With HSE06, we obtain for interstitial Sn in SnS2 (R-3m) a (4+/2+) transition level above the valence band of 1.48 eV and a (4+/2+) transition level below the conduction band of 0.78 eV.
With the study of a defect (r2SCAN, against HSE06's band edges, with one trapped carrier's self-interaction removed), we obtain for Mg_i in triclinic Cu1 O8 Tb1 W2 (#2) a ΔH_f of the defect at E_F = E_VBM + E_g/2 in its most favorable growth limit of 2.77 eV and a ΔE_f of the interstitial (E_F at mid-gap, μ of the pure element) of -2.36 eV.
Calculations on BaMnF4 (Cmc21) with r2SCAN+U shifted to the HSE06 gap yield a photon energy at which the direct absorption coefficient reaches 1 μm⁻¹ of 6.43 eV, a theoretical absorption onset energy minus bandgap of 1.17 eV, a photon energy at which the direct absorption coefficient reaches 10 μm⁻¹ of 7.35 eV, an absorption coefficient at 589 nm from direct transitions of 0.00 per μm and an ideal PCE at 0.5 μm absorber thickness (direct transitions only) of 0.0 %.
Calculations on triclinic C19H17NO3 (#2) with r2SCAN+rVV10 yield an E_f of -0.2 eV/atom.
Calculations on rhombohedral thallium arsenic selenide (#160) (on the r2SCAN+rVV10 structure) with HSE06 yield a theoretical smallest valence-to-conduction band separation at the same k-point of 1.02 eV. In experiments on Tl3AsSe3 (R3m), the band gap is 1.3 eV.
With r2SCAN, we obtain for ScZrN (P-6m2) a transition temperature T_c calculated with μ* set to 0.10 of 0.10 K and a transition temperature T_c calculated with μ* set to 0.16 of 0.00 K.
With r2SCAN+rVV10 with HSE06 band edges, we obtain for 1L-PtTeSe/1L-WSe2 an electron barrier from WSe2 into PtTeSe of -0.918 eV.
Calculations on amorphous 71.7Al2O3·17B2O3·11.3SiO2 with r2SCAN+rVV10 (remark: a learned potential made the glass; this method failed its lab check; its conductivities tend to be low) yield a thermal conductivity (Allen-Feldman, 600 K) of 1.62 W/mK.